Formula  Space group  System  Method  Remark  Result
BiNiIrO6  P42nm  -  r²SCAN+U  -  Vzz at the Bi nucleus 19.3 ×10²¹ V/m²; η of the EFG at Bi 0.20; Bi quadrupolar coupling constant CQ (absolute value) 197 MHz; highest zero-field quadrupole resonance frequency of the Bi nuclei 32.7 MHz; Vzz at the Ni nucleus -1.00 ×10²¹ V/m²
MgP2  P43212  Mg vacancy  r²SCAN with HSE06 band edges  further charges may be stable  emission FWHM at 300 K for hole capture in charge state -2 0.21 eV
FeMn₂N₂  I4/mmm  double counting: fixed, bands: pbesol, kelvin: 600  PBEsol+DMFT at 600 K with a fixed double counting  -  minimum of the magnetic-ion character at the VBM and at the CBM (DMFT, 0 if gapless or if the gap is set by a wide band) 0.00 %; mean long-time local moment on manganese in dynamical mean-field theory 3.46 μ_B
RuSSb  P2₁/c  -  DFT-HSE06  -  calculated smallest valence-to-conduction band separation at the same k-point 1.72 eV; calculated Eg (with SOC) 1.49 eV; calculated SOC-corrected minimum direct gap 1.62 eV